HfNbSnS6 in R3 by vdW-DF2 -> unit-cell volume (hexagonal axes) 677.5 Å³, number of atoms in the cell 27
Cs2ZnI4 in Pnma by r2SCAN+rVV10 -> unit-cell volume 1263 Å³, number of atoms in the cell 28
Hf3SiO8 in P2/m by DFT-PBEsol -> unit-cell volume 135.7 Å³, number of formula units Z 1
Hg2STe in P3m1 by DFT (r2SCAN) -> unit-cell volume 367.5 Å³, number of formula units Z 3